Calculations on K3Cu2PuCl9 [C2/m] with r²SCAN+rVV10 yield a formation energy relative to the convex hull of 58 meV atom⁻¹, an atomization energy per atom of 3.58 eV/atom, a density of states at the Fermi level of 0.23 per eV per atom, a γ_bare of 8.2 mJ/(mol K²), a crystallographic density Dx of 3.48 g cm⁻³ and a formation energy E_f calculated with spin–orbit coupling (SOC) of -1.811 eV/atom.

Calculations on the (101) surface of BaCo6As4 [I4/mmm] (7.4 Å film) with PBEsol+DMFT yield a γel of 94.16 mJ/(mol K²).